GaAl3N4 (Amm2) was studied in PBEsol, where its volume of the unit cell equals 171.2 Å³ and its number of formula units Z equals 2. Within SevenNet-0+D3(BJ) (machine-learned potential), PrBiS2Cl2 (P4mm) is found to have a volume of the unit cell of 138.7 Å³ and a number of formula units Z of 1. Pb3Cu8O16 (P-4) was studied in r2SCAN, where its volume of the unit cell (Z = 1) equals 310.0 Å³. Within PBE, Zr3Ga2 (P4/mbm) is found to have a volume of the unit cell of 200.9 Å³, a number of formula units Z of 2 and a volume per atom of 20.09 Å³.